First-principles data

Crystal  Case  Theory  Tc from effective-Hamiltonian MD in feram [K]  Spontaneous polarization Ps at 425 K from feram [μC/cm²]
tetragonal KNbO3  kelvin: 425  dynamics in feram  648  49.2